Simulation summary

crystal  symmetry  functional  result
rhombohedral AgTaO₃  R3̄  r2SCAN  ab-plane hole mass 4.0 mₑ; hole effective mass along [001] 1.6 mₑ
wurtz-stannite AgCd2GaSe4  Pmn21  r²SCAN+rVV10  hole effective mass along the b axis 0.40 mₑ; hole effective mass along a 1.6 mₑ; hole effective mass along [001] 1.7 mₑ
tetragonal Rb₂OsBr₆  I4/mmm  r²SCAN+rVV10  ab-plane hole mass 1.4 mₑ
rhombohedral CmSb₅O₁₂  R3̄m  r2SCAN  ab-plane hole mass 3.6 mₑ; hole effective mass along [001] 15 mₑ
triclinic LaB₂O₄Cl  P1̄  r2SCAN  effective mass of holes at 8° to the ac-plane normal 0.98 mₑ; hole effective mass along a 9.1 mₑ
BaMgHgF6  Imma  r2SCAN  hole effective mass along the b axis 2.2 mₑ; hole effective mass along a 2.4 mₑ
La3CuCo2O9  P-3c1  r²SCAN+U  ab-plane hole mass 2.6 mₑ; hole effective mass along [001] 18 mₑ
defect chalcopyrite ZnGa₂Se₄  I4̄  r2SCAN  ab-plane hole mass 0.83 mₑ; hole effective mass along [001] 0.80 mₑ
monoclinic K₃Sr₂RuO₆  C2/m  r2SCAN  hole effective mass along a 3.1 mₑ
NiVSbO6  P-31c  r²SCAN+U  ab-plane hole mass 9.6 mₑ; hole effective mass along [001] 2.7 mₑ
monoclinic K₃H₂Br₃  C2/m  r²SCAN+rVV10  hole effective mass mh* at 4° from the (100) normal 2.2 mₑ; hole effective mass along the b axis 3.1 mₑ; hole effective mass at 4° from the c axis 7.2 mₑ
orthorhombic Cs₄OF₂  Pbam  r²SCAN+rVV10  hole effective mass along [001] 3.3 mₑ; hole effective mass along a 7.1 mₑ; hole effective mass along the b axis 22 mₑ